First-principles data

| crystal | symmetry | case | theory | remark | magnetization M [μB per atom] | lab value |
|---|---|---|---|---|---|---|
| HfZnCdS4 | Imma | - | r²SCANh | - | 0.00 | - |
| K2UF6 | P-62m | - | r²SCAN+U | - | 0.00 | - |
| Heusler NbCo2Al | Fm-3m | -1.5% uniaxial strain along [001] | r2SCAN | - | 0.50 | unstrained NbCo2Al (L2_1, Fm-3m): saturation moment per atom 0.338 μB |
| Cs2U2TiS6 | C2/m | - | r²SCAN+rVV10 | - | 0.55 | - |
| Ti2Sr2O5 | Imma | - | r2SCAN | - | 0.11 | - |
| AlZnRu2Sc4 | P4/mmm | - | r2SCAN | - | 0.00 | - |
| InZn2AgSe4 | P3m1 | - | HSEsol | - | 0.00 | - |
| CoCaAs2O7 | P21/c | - | r²SCAN+U | - | 0.00 | - |
| ErZnAsO | R-3m | on the lattice of LaZnAsO | r2SCAN | - | 0.73 | - |
| Ga2RuMoSi2 | F222 | - | r2SCAN | - | 0.00 | - |
| Pt3CrV | C2/c | - | r2SCAN | - | 0.00 | - |
| In6NbTi5 | Immm | - | r2SCAN | - | 0.00 | - |
| AlCrF6 | Fm-3m | in the unit cell of MoAlF6 | HSE06 | - | 0.38 | - |
| PtPd2PrB | P4mm | - | r2SCAN | 4f moments left out | 0.00 | - |
| Ir3Ni | I4/mmm | - | r2SCAN | - | 0.46 | - |
| MnFe5CoGe | P2/m | +2% biaxial strain in the (100) plane | r2SCAN | - | 2.24 | - |